Br$_3$Ca$_2$PSn (P4/mmm) was studied in SCAN, where its cell volume equals 205.4 Å³ and its number of formula units Z equals 1.
Within vdW-DF2, Ca2LaTaO6 (C2/m) is found to have a cell volume (20 atoms) of 305.0 Å³.